Simulation summary

1. Ti3VC3N (R3m): r2SCAN meta-GGA unit cell volume (hexagonal axes) 231.4 Å³, number of formula units Z 3
2. Rb2NaMnCl6 (I4/mmm): r2SCAN+U+rVV10 unit cell volume 518.6 Å³, number of atoms in the cell 20
3. LaP (lanthanum phosphide) (Pm-3m): DFT (PBEsol) unit cell volume 46.35 Å³, number of atoms in the cell 2
4. VW4S8Cl2 (P-3m1): r2SCAN+rVV10 unit cell volume (Z = 1) 276.8 Å³
5. La3P2S (Immm): DFT (PBEsol) unit cell volume (12 atoms) 311.8 Å³, volume per atom 25.98 Å³
6. ordered Pb2Ge1.5Si1.5 (Imm2): DFT (PBEsol) unit cell volume (20 atoms) 568.4 Å³
7. Sb2GaN3 (Cm): DFT (PBEsol) unit cell volume (24 atoms) 390.7 Å³
8. W (Im-3m): RPBE unit cell volume 32.65 Å³, number of atoms in the cell 2
9. Mg6SnO3 (P-3m1): r2SCAN meta-GGA unit cell volume (10 atoms) 145.0 Å³
10. Na2Mn2Fe(PO4)3 (C2): r2SCAN+U unit cell volume 899.2 Å³, number of atoms in the cell 80
11. Cu(NO3)2 (copper(II) nitrate) (P21/c): r2SCAN+rVV10 unit cell volume 208.4 Å³, number of formula units Z 2, volume per atom 11.58 Å³
12. Cu2Ga (P-3m1): HSE06 hybrid DFT unit cell volume (Z = 2) 77.44 Å³, volume per atom 12.91 Å³